Sr8Ni7H24 [P-3m1]; r2SCAN meta-GGA; cell volume 393.1 Å³; number of atoms in the cell 39; volume per atom 10.08 Å³
strontium hexafluoroaurate [P-4m2, #115]; HSE06+D3; cell volume (15 atoms) 253.4 Å³
RhPtAs [P-62m, #189]; r2SCAN meta-GGA; cell volume 135.3 Å³; number of formula units Z 3; volume per atom 15.03 Å³
SrF2 [Pnma]; DFT (PBEsol); cell volume 174.3 Å³; number of atoms in the cell 12; volume per atom 14.52 Å³
TiFe2Co [Amm2, #38]; DFT (PBE); cell volume 392.3 Å³; number of formula units Z 8; volume per atom 12.26 Å³
Ba2In2Se5 [Pbca, #61]; optB86b-vdW; cell volume (72 atoms) 2206 Å³
barium stannate [P63/mmc, #194]; DFT (PBEsol); cell volume (Z = 2) 162.2 Å³
ReMoO6 [P4/mmm]; DFT (PBE); cell volume (8 atoms) 109.3 Å³
Na5SbS4I2 [Amm2, #38]; r2SCAN+rVV10; cell volume 689.5 Å³; number of atoms in the cell 24
δ-erbium(III) sulfide [P21/m, #11]; r2SCAN meta-GGA; cell volume (30 atoms) 692.4 Å³
Ti3Pt [Pm-3n]; PET-OMat-S (machine-learned potential); cell volume (Z = 2) 128.1 Å³
RbCdInI6 [P312, #149]; SevenNet-l3i5 (machine-learned potential); cell volume (Z = 1) 441.4 Å³; volume per atom 49.04 Å³
C40 CrSi2 [P6222]; DFT (PBEsol); cell volume 104.3 Å³; number of atoms in the cell 9
ordered TiSi0.5Ge0.5 [C2/m, #12]; DFT (PBEsol); cell volume (16 atoms) 238.5 Å³; volume per atom 14.91 Å³
Cs2GeClBr3 [Immm, #71]; HSE06 hybrid DFT; cell volume (14 atoms) 536.7 Å³
NaBa3PdO6 [R-3c, #167]; r2SCAN meta-GGA; cell volume (hexagonal axes, 66 atoms) 1051 Å³
SnPtSSe3 [Cm, #8]; r2SCAN+D3(BJ); cell volume (12 atoms) 277.2 Å³; volume per atom 23.10 Å³
Ca2Ru4B2Sn3Si [I4mm, #107]; HSE06 hybrid DFT; cell volume 418.9 Å³; number of formula units Z 2
Mo4Mn2TlO17 [P-3m1, #164]; PBE+U; cell volume (Z = 1) 372.0 Å³
BaLaTi2N5 [P4/mmm, #123]; PET-MAD-S 1.6 (machine-learned potential); cell volume 128.2 Å³; number of atoms in the cell 9; volume per atom 14.25 Å³
Hg4ZnSe5 [R3m, #160]; r2SCAN+rVV10; cell volume (hexagonal axes) 829.5 Å³; number of formula units Z 3
Na11Zr24N36 [P-31m]; r2SCAN meta-GGA; cell volume 934.4 Å³; number of formula units Z 1; volume per atom 13.16 Å³
Co2NbSi2 [I4/mmm, #139]; DFT (PBEsol); cell volume 124.8 Å³; number of formula units Z 2
Sc3Ni4Zn2 [C2/m, #12]; DFT (PBEsol); cell volume (Z = 2) 258.2 Å³
VFeBi [F-43m, #216]; DFT (PBEsol); cell volume (Z = 4) 200.9 Å³
BiSbSeTe2 [P21/m]; PBE+D3(BJ); cell volume 307.7 Å³; number of formula units Z 2
In2AlGaSe4 [Cm, #8]; r2SCAN meta-GGA; cell volume 441.0 Å³; number of formula units Z 2
B4N3P [R-3m, #166]; PBE+D3(BJ); cell volume (hexagonal axes, 48 atoms) 524.8 Å³
In2Fe3AlO9 [Cmcm, #63]; PBE+U; cell volume (60 atoms) 691.8 Å³
Si3As4 [P21/m, #11]; r2SCAN meta-GGA; cell volume (Z = 4) 953.4 Å³
Pb2STe [R3m]; SevenNet-l3i5 (machine-learned potential); cell volume (hexagonal axes) 493.7 Å³; number of formula units Z 3; volume per atom 41.14 Å³
Al2BiSb [Pmc21, #26]; r2SCAN meta-GGA; cell volume 246.2 Å³; number of atoms in the cell 8; volume per atom 30.78 Å³